First-principles data

crystal; space group; method; result
Au2La5Ni; Pbam; DFT-r2SCAN; "ε_2 at 3 eV excluding the intraband (Drude) term 9.5; ε_2 at 5 eV excluding the intraband (Drude) term 6.5"
Ag2PdY3; P4/mmm; DFT-r2SCAN; "ε_2 at 0.5 eV excluding the intraband (Drude) term 52; ε_2 at 0.75 eV excluding the intraband (Drude) term 33; ε_2 at 1 eV excluding the intraband (Drude) term 19; ε_2 at 1.25 eV excluding the intraband (Drude) term 10; ε_2 at 1.5 eV excluding the intraband (Drude) term 6.5; ε_2 at 2 eV excluding the intraband (Drude) term 5.8"
CrRh2Zn; Fm-3m; DFT-r2SCAN; "ε_2 at 3 eV excluding the intraband (Drude) term 18; ε_2 at 5 eV excluding the intraband (Drude) term 7.1"
CoNiRhV; Pmmm; DFT-r2SCAN; "ε_2 at 0.5 eV excluding the intraband (Drude) term 47; ε_2 at 0.75 eV excluding the intraband (Drude) term 51; ε_2 at 1 eV excluding the intraband (Drude) term 52; ε_2 at 1.25 eV excluding the intraband (Drude) term 56; ε_2 at 1.5 eV excluding the intraband (Drude) term 60; ε_2 at 2 eV excluding the intraband (Drude) term 51"